Compound	Space group	Theory	Result
Zn4TeSSe2	P3m1	r2SCAN	unit cell volume 560.4 Å³; number of formula units Z 3
Pd12Te5	No. 87	r2SCAN	unit cell volume 612.7 Å³; number of formula units Z 2
MoZnN2	No. 186	r2SCAN	unit-cell volume 83.76 Å³; number of atoms in the cell 8
SnPbSeTe	No. 123	PBE	unit-cell volume 126.5 Å³; number of atoms in the cell 4; volume per atom 31.63 Å³
Ni2Co2Ti3ZrGe4	No. 6	HSE06	unit cell volume 167.8 Å³; number of atoms in the cell 12
LiSc15C8	P3m1	r2SCAN	volume of the unit cell (24 atoms) 433.7 Å³
Al3InBP5	No. 160	r2SCAN	cell volume V (hexagonal axes) 593.0 Å³; number of atoms in the cell 30
Nb3ZrC2N2	No. 156	SevenNet-0 (machine-learned potential)	conventional cell volume 94.90 Å³; number of atoms in the cell 8; volume per atom 11.86 Å³
orthorhombic bismuth triselenide	No. 62	rVV10	volume of the unit cell (20 atoms) 591.9 Å³
silver aluminum disulfide (AgAlS2)	No. 156	r2SCAN	unit cell volume (Z = 1) 73.40 Å³
Sn3SiGe4	No. 6	GFN1-xTB (tight binding)	volume of the conventional unit cell 214.6 Å³; number of formula units Z 1
Cs4Mn3V4O15	R-3	r²SCAN+U	conventional cell volume (hexagonal axes) 1528 Å³; number of atoms in the cell 78